Simulation summary

Crystal & Symmetry & Functional & Maximum integrated spin magnetization within an atomic sphere [Bohr magnetons] \\
\hline
Y3CoAl & C2/m & r²SCAN & 1.14 \\
UNi$_2$B$_2$C & I4/mmm & r²SCAN & 1.63 \\